Simulation summary

1. In2Sn (space group C2/m): PET-MAD-S 1.6 (machine-learned potential) volume of the conventional unit cell 158.5 Å³, number of formula units Z 2
2. Al3As2SbSe3Zn3 (space group Cm): PET-MAD-S 1.6 (machine-learned potential) cell volume V 574.2 Å³, number of formula units Z 2
3. Fe2LaPSi (space group I4mm): r²SCAN unit-cell volume (10 atoms) 158.5 Å³, volume per atom 15.85 Å³
4. Cr2HfMo4Nb (space group P4/mmm): GGA-PBEsol cell volume 120.0 Å³, number of atoms in the cell 8
5. AlCuSSe (space group Cc): GGA-PBEsol unit cell volume 313.3 Å³, number of formula units Z 4, volume per atom 19.58 Å³
6. NiO6Pt2Zn (space group Cmmm): r²SCAN+U unit cell volume 212.2 Å³, number of atoms in the cell 20, volume per atom 10.61 Å³
7. AlSb (space group Cm): r²SCAN cell volume 307.0 Å³, number of atoms in the cell 12
8. O2SnZn (space group P4/nmm): DFT-LDA conventional cell volume 128.6 Å³, number of atoms in the cell 8, volume per atom 16.07 Å³